Within DFT-HSE06, TaMn3Na3Se8 (R-3m, rhombohedral) is found to have a calculated gap of one spin of 1.70 eV.

Within DFT-r2SCAN, Ni2Y (Cmcm, orthorhombic) is found to have an energy of formation of -0.33 eV per atom.

Within r2SCAN shifted to the HSE06 gap, CoKIO6 (P312, trigonal) is found to have an onset of direct absorption at 1 per μm of 3.12 eV, a calculated onset above band gap of 0.01 eV, an onset of direct absorption at 10 per μm of 3.47 eV, a direct absorption at 589 nm of 0.00 per μm and an efficiency of an ideal solar cell 0.5 μm thick by direct absorption of 3.1 %.

Ag2Pt3Ba8 (C2/m, monoclinic) was studied in DFT-r2SCAN, where its plasma frequency equals 1.72 eV, its rms Fermi velocity equals 3.04 ×10⁵ m/s, its resistivity times mean free path equals 53.8 ×10⁻¹⁶ Ω m², its lowest plasma frequency equals 1.59 eV, its highest plasma frequency equals 1.81 eV and its resistivity times mean free path along best axis equals 50.2 ×10⁻¹⁶ Ω m².

Zn2Rh3Nb (P4/mmm, tetragonal) was studied in DFT-r2SCAN, where its permittivity at 633 nm (ε1) equals 5.9 and its permittivity at 633 nm (ε2) equals 20.

Within DFT-r2SCAN, Zn4Pb2Ba4B14O31 (P1, triclinic) is found to have an energy of formation of -2.54 eV per atom.

ordered Au3Ga0.5Al0.5 (I4/mmm, tetragonal) was studied in DFT-r2SCAN, where its electrons per atom (filled shells, Al 3p) equals 2.3 and its band centre from the Fermi level (filled shells, Al 3p) equals -4.58 eV.

Within DFT-r2SCAN, AuCu2Ni (Pmmm, orthorhombic) is found to have a colour CIELAB (L*) of 84, a colour CIELAB (a*) of 0.00, a colour CIELAB (b*) of 6 and a colour CIELAB (C*) of 6.

CdBa2N2 (I4/mmm, tetragonal) (+0.5% uniaxial deformation along [110]) was studied in DFT-PBEsol (remark: doubtful), where its mean electron mass equals 0.86 electron masses.

SnFe3Nb2 (P6_3/mmc, hexagonal) was studied in DFT-r2SCAN, where its volume equals 15.2 Å³ per atom.

Within r2SCAN+U shifted to the HSE06 gap, Ba3Cr2MoO9 (P63/mmc) is found to have a calculated onset above band gap of 0.13 eV, an onset of direct absorption at 10 per μm of 2.77 eV, a direct absorption at 589 nm of 0.00 per μm and an efficiency of an ideal solar cell 0.5 μm thick by direct absorption of 9.8 %.

Within DSH, TaRb3SeTe3 (R3m, rhombohedral) is found to have a calculated smallest direct gap of 2.991 eV.